DFT results

With r²SCAN+rVV10 with HSE06 band edges, we obtain for cubic BP (110) grown on SiC (110) (F$\bar{4}$3m) (remark: this method missed its lab check) a CBO (BP − SiC) of 1.29 eV.

With r²SCAN+rVV10 with HSE06 band edges, we obtain for Fm-3m SrO(100) on R3m GeTe(11-20) a CBO (SrO − GeTe) of 3.45 eV.

With r²SCAN+rVV10 with HSE06 band edges, we obtain for orthorhombic LaAsTe (001) grown on orthorhombic Ba$_5$Sb$_4$ (001) a CBO (LaAsTe − Ba$_5$Sb$_4$) of -0.493 eV.

With r²SCAN+rVV10 with HSE06 band edges, we obtain for cubic Si (100) grown on kesterite Cu$_2$ZnGeTe$_4$ (001) a CBO (Si − Cu$_2$ZnGeTe$_4$) of 0.49 eV.

With r²SCAN+rVV10, we obtain for hexagonal GaN (11$\bar{2}$0) grown on cubic C (100) (remark: this method missed its lab check) a CBO (GaN − C) of -3.47 eV. In experiments on C on GaN, the Schottky barrier for electrons is 1.24 eV (graphene contact).